First-principles data

orthorhombic Cs₂Mn₃Te₄ (C222, No. 21); r2SCAN+rVV10; total spin moment per formula unit 5.00 μB